Calculated properties

Task: estimate the DFT (PBEsol) result for Ti$_{2}$NbSn (Cmcm, orthorhombic) (wavelength: 633, thickness: 10).
Answer: CIE b* 3, chroma in the L*a*b* color space 3, solar absorptance of a flat surface 43 %, visible light transmittance of a film 10 nm thick 20 %, width of the photon-energy range with indefinite permittivity 0.00 eV and absolute reflectance anisotropy between polarizations at 633 nm 6 points

Q: What does DFT (r2SCAN) give for Li5Sn2Bi (P4/nmm) (wavelength: 1550, thickness: 10)?
A: The CIE b* is 5, the chroma in the L*a*b* color space is 5, the solar absorptance of a flat surface is 39 %, the visible light transmittance of a film 10 nm thick is 30 %, the width of the photon-energy range with indefinite permittivity is 0.18 eV and the absolute reflectance anisotropy between polarizations at 1550 nm is 33 points.